Calculations on rhombohedral Cs<sub>2</sub>SnS<sub>2</sub>O<sub>8</sub> in R-3m with HSE06+BSE yield an E<sub>b</sub> (lowest direct exciton) of 1.007 eV, an optical gap (lowest bright exciton) of 4.311 eV and a refractive index at 589 nm including excitonic effects of 1.900.

With HSE06+BSE, we obtain for tetragonal AgYF<sub>4</sub> in P4/mmm an E<sub>b</sub> (lowest direct exciton) of 2.071 eV, a reflectance R at λ = 589 nm of 5.232 % and a real refractive index (589 nm) of 1.593.

With HSE06+BSE, we obtain for hexagonal PF<sub>3</sub> (trifluorophosphine) in P6<sub>3</sub> an E<sub>b</sub> (lowest direct exciton) of 2.777 eV, an optical gap (lowest bright exciton) of 4.755 eV and a refractive index at 589 nm including excitonic effects of 1.542.

Calculations on trigonal CsScCdI<sub>6</sub> in P312 with G0W0+BSE yield an E<sub>b</sub> (lowest direct exciton) of 1.016 eV, an optical gap (lowest bright exciton) of 3.365 eV and a refractive index at 589 nm including excitonic effects of 1.991.

Calculations on LN-type zinc metatitanate with HSE06+BSE yield an E<sub>b</sub> (lowest direct exciton) of 0.475 eV, an optical gap (lowest bright exciton) of 4.214 eV and a refractive index at 589 nm including excitonic effects of 2.440.

Calculations on tetragonal SeO<sub>2</sub> (selenium(IV) oxide) in P4<sub>2</sub>/mbc (at p = 3 GPa) with HSE06+BSE yield an E<sub>b</sub> (lowest direct exciton) of 0.712 eV, an optical gap (lowest bright exciton) of 4.479 eV, an optical absorption threshold at 10 per micron of 4.309 eV, a reflectance R at λ = 589 nm of 14.96 % and a real refractive index (589 nm) of 2.261. Experiment gives SeO2 (P42/mbc) at ambient pressure a refractive index of 1.76 (at 589 nm).

With HSE06+BSE, we obtain for monoclinic C<sub>2</sub>H<sub>12</sub>B<sub>2</sub>N<sub>2</sub> in P2<sub>1</sub>/c (at p = 2 GPa) an E<sub>b</sub> (lowest direct exciton) of 1.254 eV, an optical gap (lowest bright exciton) of 6.754 eV and a refractive index at 589 nm including excitonic effects of 1.798.

Calculations on BaOBr in C2/m with HSE06+BSE yield an E<sub>b</sub> (lowest direct exciton) of 2.347 eV.

With HSE06+BSE, we obtain for orthorhombic Ca<sub>2</sub>BiPO<sub>6</sub> in Cmc2<sub>1</sub> an E<sub>b</sub> (lowest direct exciton) of 1.014 eV, an optical gap (lowest bright exciton) of 3.928 eV and a refractive index at 589 nm including excitonic effects of 2.021.

With HSE06+BSE, we obtain for α-cristobalite silicon dioxide an E<sub>b</sub> (lowest direct exciton) of 1.260 eV and a refractive index at 589 nm including excitonic effects of 1.525. Measurements on it find a refractive index of 1.484 (low-cristobalite, at 589 nm, 298 K, synthetic, mean index, white light, immersion). Measurements on SiO2 (α-quartz, P3121) find an exciton binding energy of 0.6 eV (single crystal, approximate, absorption edge minus first exciton peak).

Calculations on rhombohedral LuGaB<sub>2</sub>O<sub>6</sub> in R-3 (+1.5% equibiaxial strain in (0001)) with HSE06+BSE (remark: doubtful) yield an E<sub>b</sub> (lowest direct exciton) of 1.380 eV, an optical gap (lowest bright exciton) of 5.736 eV and a refractive index at 589 nm including excitonic effects of 1.924.

With HSE06+BSE, we obtain for HfZrO4 in P21/m an E<sub>b</sub> (lowest direct exciton) of 0.543 eV, an optical gap (lowest bright exciton) of 5.596 eV and a refractive index at 589 nm including excitonic effects of 2.208.

Calculations on N in Immm with HSE06+BSE yield an E<sub>b</sub> (lowest direct exciton) of 6.414 eV, an optical gap (lowest bright exciton) of 7.646 eV, an optical absorption threshold at 10 per micron of 7.540 eV, a reflectance R at λ = 589 nm of 2.736 % and a real refractive index (589 nm) of 1.396. When N2 (solid) is measured, the refractive index is 1.22 (at 488 nm, 60 K).

Calculations on monoclinic CsInZrF<sub>6</sub> in C2 with HSE06+BSE yield an E<sub>b</sub> (lowest direct exciton) of 1.604 eV, an optical gap (lowest bright exciton) of 3.433 eV and a refractive index at 589 nm including excitonic effects of 1.730.

With HSE06+BSE, we obtain for a 2D sheet of orthorhombic MoSTe in Imm2 (layer count 1) an E<sub>b</sub> (lowest direct exciton) of 0.456 eV and an optical gap (lowest bright exciton) of 1.230 eV.

With G0W0+BSE, we obtain for trigonal Cs<sub>2</sub>YScS<sub>4</sub> in P-3m1 an E<sub>b</sub> (lowest direct exciton) of 0.727 eV, an optical gap (lowest bright exciton) of 3.458 eV and a refractive index at 589 nm including excitonic effects of 2.332.

Calculations on trigonal ordered Mg<sub>0.75</sub>Zn<sub>0.25</sub>O in P3m1 ((0001) in-plane biaxial strain of +1.5%, no out-of-plane cell relaxation) with HSE06+BSE yield an E<sub>b</sub> (lowest direct exciton) of 0.646 eV, an optical gap (lowest bright exciton) of 3.125 eV and a refractive index at 589 nm including excitonic effects of 1.886.